crystal & space group & case & theory & remark & result \\
\hline
NiMgGa & Amm2 & - & r2SCAN & - & lowest q = 0 optical phonon frequency ν_opt (minus sign if imaginary) 80.91 cm-1 \\
Al3As2Sb & I-4m2 & at 2 GPa & PBEsol & - & lowest q = 0 optical phonon frequency ν_opt (minus sign if imaginary) 63.18 cm-1; average lattice thermal conductivity at 300 K 29.85 W/(m·K); in-plane (⊥ c) lattice thermal conductivity at 300 K 33.66 W/(m·K); Tr(κL)/3 at 300 K with zero isotopic mass variance 30.19 W/(m·K) \\
Ga2AlB3N2P4 & Cm, #8 & - & PET-OMAD-S (machine-learned potential) & - & lowest q = 0 optical phonon frequency ν_opt (minus sign if imaginary) 91.71 cm-1 \\
Hg2Zn2STe3 & R3m, #160 & - & PET-OMAD-S (machine-learned potential) & - & lowest q = 0 optical phonon frequency ν_opt (minus sign if imaginary) 17.98 cm-1 \\
Cu2SnSiO6 & Pmm2, #25 & - & HSE06 & not the ground state & lowest q = 0 optical phonon frequency ν_opt (minus sign if imaginary) 22.48 cm-1 \\
Mg2Zn3S3Te2 & R3m, #160 & [1-100] axis strained uniaxially by -1% & PET-OMat-S (machine-learned potential) & - & lowest q = 0 optical phonon frequency ν_opt (minus sign if imaginary) 23.33 cm-1 \\
Ba2MgIn3 & Cm, #8 & +1.5% isotropic strain within the (001) plane & r2SCAN & - & lowest q = 0 optical phonon frequency ν_opt (minus sign if imaginary) 55.82 cm-1 \\
Bi4Al3GaO12 & P-1, #2 & cell parameters taken from Y4Al3GaO12 & r2SCAN & - & lowest q = 0 optical phonon frequency ν_opt (minus sign if imaginary) 65.85 cm-1 \\